We ran r2SCAN on hexagonal Al3Ca (space group P63/mmc, hexagonal) and found that its electrons per atom (filled shells, Al 3p) is 2.4 and its band centre from the Fermi level (filled shells, Al 3p) is -3.39 eV.

We ran r2SCAN on cubic IrNi7 (space group Fm-3m, cubic) and found that its electrons per atom (filled shells, Ni 3d) is 8.8, its band centre from the Fermi level (filled shells, Ni 3d) is -2.36 eV, its electrons per atom (filled shells, Ir 5d) is 8.1 and its band centre from the Fermi level (filled shells, Ir 5d) is -3.63 eV.

We ran r2SCAN on trigonal GaZnAgF6 (space group P-31c, trigonal) and found that its electrons per atom (filled shells, Ga 4p) is 0.5, its band centre from the valence band top (filled shells, Ga 4p) is -5.66 eV, its electrons per atom (filled shells, F 2p) is 5.6 and its band centre from the valence band top (filled shells, F 2p) is -4.40 eV.

We ran r2SCAN+rVV10 on CsUSeS (space group R3m) and found that its electrons per atom (filled shells, Cs 5p) is 5.9, its band centre from the Fermi level (filled shells, Cs 5p) is -10.46 eV, its electrons per atom (filled shells, U 6d) is 2.1, its electrons per atom (filled shells, U 5f) is 3.1, its band centre from the Fermi level (filled shells, U 5f) is -0.74 eV and its electrons per atom (filled shells, Se 4p) is 4.7.

When hexagonal CuErSi (space group P63/mmc, hexagonal) is calculated with r2SCAN, the electrons per atom (filled shells, Er 5d) is 2.2, the band centre from the Fermi level (filled shells, Er 5d) is -2.92 eV, the electrons per atom (filled shells, Cu 3d) is 9.7, the band centre from the Fermi level (filled shells, Cu 3d) is -3.72 eV, the electrons per atom (filled shells, Si 3p) is 3.4 and the band centre from the Fermi level (filled shells, Si 3p) is -2.78 eV.

When tetragonal MnSr2AsO6 (space group I4/m, tetragonal) is calculated with r2SCAN+U, the electrons per atom (filled shells, Mn 3d) is 4.9, the band centre from the valence band top (filled shells, Mn 3d) is -3.83 eV, the electrons per atom (filled shells, As 4s) is 0.6, the band centre from the valence band top (filled shells, As 4s) is -10.01 eV, the electrons per atom (filled shells, As 4p) is 1.1 and the band centre from the valence band top (filled shells, As 4p) is -6.30 eV.

When Pd6Cu5Ge (space group Cmmm) is calculated with r2SCAN, the electrons per atom (filled shells, Pd 4d) is 9.4, the band centre from the Fermi level (filled shells, Pd 4d) is -3.17 eV, the electrons per atom (filled shells, Cu 3d) is 9.8, the band centre from the Fermi level (filled shells, Cu 3d) is -2.28 eV, the electrons per atom (filled shells, Ge 4s) is 1.4 and the band centre from the Fermi level (filled shells, Ge 4s) is -9.63 eV.

We ran r2SCAN on orthorhombic AlCuZr2 (space group Amm2, orthorhombic) and found that its electrons per atom (filled shells, Zr 4d) is 3.1, its band centre from the Fermi level (filled shells, Zr 4d) is -1.51 eV, its electrons per atom (filled shells, Cu 3d) is 9.6, its band centre from the Fermi level (filled shells, Cu 3d) is -3.36 eV, its electrons per atom (filled shells, Al 3p) is 2.5 and its band centre from the Fermi level (filled shells, Al 3p) is -2.26 eV.

When monoclinic NpCu2Ra2Se5 (space group C2/m, monoclinic) is calculated with r2SCAN+rVV10, the electrons per atom (filled shells, Cu 3d) is 9.7, the band centre from the valence band top (filled shells, Cu 3d) is -2.00 eV, the electrons per atom (filled shells, Np 6d) is 2.4, the electrons per atom (filled shells, Np 5f) is 4.0, the band centre from the valence band top (filled shells, Np 5f) is -1.17 eV and the electrons per atom (filled shells, Se 4p) is 4.9.

We ran r2SCAN+rVV10 on monoclinic Y4GeBi2Se (space group P2/m, monoclinic) and found that its electrons per atom (filled shells, Y 4d) is 2.0, its electrons per atom (filled shells, Ge 4s) is 1.4, its band centre from the Fermi level (filled shells, Ge 4s) is -8.00 eV, its electrons per atom (filled shells, Ge 4p) is 3.3, its band centre from the Fermi level (filled shells, Ge 4p) is -1.58 eV and its electrons per atom (filled shells, Bi 6s) is 1.6.

We ran r2SCAN+U on LuTiO3 (space group Pnma) and found that its electrons per atom (filled shells, Lu 5d) is 1.2, its band centre from the valence band top (filled shells, Lu 5d) is -5.60 eV, its electrons per atom (filled shells, Lu 4f) is 14, its band centre from the valence band top (filled shells, Lu 4f) is -4.74 eV, its electrons per atom (filled shells, Ti 3d) is 2.1 and its band centre from the valence band top (filled shells, Ti 3d) is -3.62 eV.

We ran r2SCAN on Pt2AuGa2 (space group P4/mbm) and found that its electrons per atom (filled shells, Pt 5d) is 9.0, its band centre from the Fermi level (filled shells, Pt 5d) is -4.18 eV, its electrons per atom (filled shells, Au 5d) is 9.7, its band centre from the Fermi level (filled shells, Au 5d) is -4.54 eV, its electrons per atom (filled shells, Ga 4s) is 1.1 and its band centre from the Fermi level (filled shells, Ga 4s) is -7.97 eV.

When rhombohedral CeTlSe2 (space group R-3m, rhombohedral) is calculated with r2SCAN+rVV10, the electrons per atom (filled shells, Se 4p) is 4.6 and the band centre from the valence band top (filled shells, Se 4p) is -2.73 eV.

When trigonal VYTlCl6 (space group P-31c, trigonal) is calculated with r2SCAN+U+rVV10, the electrons per atom (filled shells, Cl 3p) is 5.5 and the band centre from the valence band top (filled shells, Cl 3p) is -3.49 eV.

We ran r2SCAN+rVV10 on monoclinic NpU2Tl3Se6 (space group C2/m, monoclinic) and found that its electrons per atom (filled shells, Np 6d) is 1.9, its electrons per atom (filled shells, Np 5f) is 4.2, its band centre from the valence band top (filled shells, Np 5f) is -1.14 eV, its electrons per atom (filled shells, Se 4p) is 4.5 and its band centre from the valence band top (filled shells, Se 4p) is -3.50 eV.

When hexagonal Ga6Rh4La (space group P-6m2, hexagonal) is calculated with r2SCAN, the electrons per atom (filled shells, Ga 4s) is 1.1, the band centre from the Fermi level (filled shells, Ga 4s) is -6.67 eV, the electrons per atom (filled shells, Ga 4p) is 1.9 and the band centre from the Fermi level (filled shells, Ga 4p) is -3.67 eV.

When Sc6Ge2Se3S (space group C2/m) is calculated with r2SCAN, the electrons per atom (filled shells, Sc 3d) is 1.8, the band centre from the Fermi level (filled shells, Sc 3d) is -3.00 eV, the electrons per atom (filled shells, Ge 4s) is 1.4, the band centre from the Fermi level (filled shells, Ge 4s) is -8.74 eV, the electrons per atom (filled shells, Ge 4p) is 3.4 and the band centre from the Fermi level (filled shells, Ge 4p) is -2.18 eV.

We ran r2SCAN+rVV10 on triclinic C12H16Cl3Cu3N4 (space group P-1, triclinic) and found that its electrons per atom (filled shells, C 2p) is 2.6, its band centre from the valence band top (filled shells, C 2p) is -6.22 eV, its electrons per atom (filled shells, Cl 3p) is 5.6 and its band centre from the valence band top (filled shells, Cl 3p) is -3.60 eV.

When hexagonal AgLa3SiS7 (space group P63, hexagonal) is calculated with r2SCAN, the electrons per atom (filled shells, S 3p) is 4.7 and the band centre from the valence band top (filled shells, S 3p) is -2.11 eV.

We ran r2SCAN on Sc3Zr3IrTe2 (space group P-62m) and found that its electrons per atom (filled shells, Te 5s) is 1.6, its band centre from the Fermi level (filled shells, Te 5s) is -13.14 eV, its electrons per atom (filled shells, Te 5p) is 4.3 and its band centre from the Fermi level (filled shells, Te 5p) is -5.07 eV.

When hexagonal Pt6FeV2 (space group P-62m, hexagonal) is calculated with r2SCAN, the electrons per atom (filled shells, V 3d) is 3.8, the band centre from the Fermi level (filled shells, V 3d) is -2.35 eV, the electrons per atom (filled shells, Fe 3d) is 6.5, the band centre from the Fermi level (filled shells, Fe 3d) is -3.80 eV, the electrons per atom (filled shells, Pt 5d) is 9.0 and the band centre from the Fermi level (filled shells, Pt 5d) is -3.88 eV.

When orthorhombic Pt2YLa (space group Amm2, orthorhombic) is calculated with r2SCAN, the electrons per atom (filled shells, Pt 5d) is 9.0 and the band centre from the Fermi level (filled shells, Pt 5d) is -3.39 eV.

When BaLaAuS3 (space group Cmcm) is calculated with r2SCAN+rVV10, the electrons per atom (filled shells, Ba 5p) is 6.0, the band centre from the valence band top (filled shells, Ba 5p) is -12.50 eV, the electrons per atom (filled shells, La 5d) is 1.9, the electrons per atom (filled shells, La 4f) is 0.2, the band centre from the valence band top (filled shells, La 4f) is -1.36 eV and the electrons per atom (filled shells, Au 5d) is 9.7.

We ran r2SCAN+rVV10 on trigonal SnGe2Br6 (space group P-3m1, trigonal) and found that its electrons per atom (filled shells, Br 4p) is 5.3 and its band centre from the valence band top (filled shells, Br 4p) is -2.49 eV.

We ran r2SCAN+U+rVV10 on orthorhombic VCs2Br4Cl2 (space group Fmmm, orthorhombic) and found that its electrons per atom (filled shells, Cl 3p) is 5.5 and its band centre from the valence band top (filled shells, Cl 3p) is -2.35 eV.

We ran r2SCAN on rhombohedral Cu6Pd12Hf (space group R-3, rhombohedral) and found that its electrons per atom (filled shells, Hf 5d) is 2.6, its band centre from the Fermi level (filled shells, Hf 5d) is -3.37 eV, its electrons per atom (filled shells, Pd 4d) is 9.4, its band centre from the Fermi level (filled shells, Pd 4d) is -2.70 eV, its electrons per atom (filled shells, Cu 3d) is 9.8 and its band centre from the Fermi level (filled shells, Cu 3d) is -2.16 eV.

We ran r2SCAN on rhombohedral Co6Nb2Ta5 (space group R-3m, rhombohedral) and found that its electrons per atom (filled shells, Ta 5d) is 4.1, its band centre from the Fermi level (filled shells, Ta 5d) is -2.49 eV, its electrons per atom (filled shells, Nb 4d) is 4.3, its band centre from the Fermi level (filled shells, Nb 4d) is -2.28 eV, its electrons per atom (filled shells, Co 3d) is 7.8 and its band centre from the Fermi level (filled shells, Co 3d) is -2.29 eV.

When rhombohedral SnIn2Br6 (space group R3, rhombohedral) is calculated with r2SCAN+rVV10, the electrons per atom (filled shells, Br 4p) is 5.3 and the band centre from the valence band top (filled shells, Br 4p) is -2.18 eV.

When hexagonal Sn2Al3PdSc3 (space group P-62m, hexagonal) is calculated with r2SCAN, the electrons per atom (filled shells, Sc 3d) is 1.9, the band centre from the Fermi level (filled shells, Sc 3d) is -2.07 eV, the electrons per atom (filled shells, Pd 4d) is 9.3, the band centre from the Fermi level (filled shells, Pd 4d) is -4.38 eV, the electrons per atom (filled shells, Al 3p) is 2.4 and the band centre from the Fermi level (filled shells, Al 3p) is -3.75 eV.

When YSc3Al8 (space group R3m) is calculated with r2SCAN, the electrons per atom (filled shells, Y 4d) is 2.3, the band centre from the Fermi level (filled shells, Y 4d) is -1.92 eV, the electrons per atom (filled shells, Sc 3d) is 1.9, the band centre from the Fermi level (filled shells, Sc 3d) is -1.39 eV, the electrons per atom (filled shells, Al 3p) is 2.4 and the band centre from the Fermi level (filled shells, Al 3p) is -3.32 eV.

We ran r2SCAN on rhombohedral NaRuC2O6 (space group R-3, rhombohedral) and found that its electrons per atom (filled shells, Ru 4d) is 6.3, its band centre from the valence band top (filled shells, Ru 4d) is -1.97 eV, its electrons per atom (filled shells, C 2p) is 1.4, its band centre from the valence band top (filled shells, C 2p) is -7.92 eV, its electrons per atom (filled shells, O 2p) is 4.7 and its band centre from the valence band top (filled shells, O 2p) is -5.18 eV.

We ran r2SCAN on monoclinic CuAgSrSe2 (space group C2/m, monoclinic) and found that its electrons per atom (filled shells, Ag 4d) is 9.8, its band centre from the valence band top (filled shells, Ag 4d) is -4.16 eV, its electrons per atom (filled shells, Cu 3d) is 9.8, its band centre from the valence band top (filled shells, Cu 3d) is -2.23 eV, its electrons per atom (filled shells, Se 4p) is 5.1 and its band centre from the valence band top (filled shells, Se 4p) is -3.24 eV.